Simulation summary

Within DFT (PBEsol), In3GaNSb3 (Pm) is found to have a unit-cell volume (8 atoms) of 217.9 Å³ and a volume per atom of 27.23 Å³.
Within PET-OMat-S (machine-learned potential), Ca2MgPdCu (Imm2) is found to have a unit-cell volume (10 atoms) of 230.1 Å³ and a volume per atom of 23.01 Å³.
HfGe₂TiO₈ (Cmmm) was studied in DFT-LDA, where its unit-cell volume equals 244.3 Å³ and its number of formula units Z equals 2.
Zn₅Sr (P6/mmm) was studied in r2SCAN meta-GGA, where its unit-cell volume (6 atoms) equals 109.0 Å³.
Within r2SCAN meta-GGA, AuCuGe4P4 (P2/c) is found to have a unit-cell volume (Z = 2) of 373.5 Å³.
V₃P₂O₈ (Cmce) was studied in HSE06 hybrid DFT, where its unit-cell volume equals 535.6 Å³ and its number of formula units Z equals 4.
Zr2TaTiO8 (C222) was studied in r2SCAN meta-GGA, where its unit-cell volume (Z = 2) equals 325.2 Å³ and its volume per atom equals 13.55 Å³.
Al₂CuPd (P-3m1) was studied in DFT (PBEsol), where its unit-cell volume equals 62.86 Å³ and its number of atoms in the cell equals 4.
Within HSE06 hybrid DFT, Pt₅Mn (P4/mmm) (remark: not the ground state) is found to have a unit-cell volume (6 atoms) of 91.23 Å³.
Within PBE+U, PtGd₂BaO₅ (P4/mbm) is found to have a unit-cell volume (Z = 2) of 266.0 Å³.
BaLaCd2Zn2 (P-3m1) was studied in r2SCAN meta-GGA, where its unit-cell volume equals 168.5 Å³, its number of formula units Z equals 1 and its volume per atom equals 28.08 Å³.
PtCu4 (Immm) was studied in MEAM (force field), where its unit-cell volume equals 125.4 Å³ and its number of formula units Z equals 2.
CdKSbBr₃Cl₃ (P1) was studied in DFT (PBEsol), where its unit-cell volume (9 atoms) equals 293.4 Å³.
AlGaAg₂S₄ (I-4) was studied in DFT (PBEsol), where its unit-cell volume equals 332.7 Å³ and its number of formula units Z equals 2.
CdWCl6 (P-6m2) was studied in r²SCAN+D4, where its unit-cell volume (Z = 1) equals 276.1 Å³.
Within DFT (PBE), Ni₂PAs (Amm2) is found to have a unit-cell volume of 109.6 Å³ and a number of formula units Z of 2.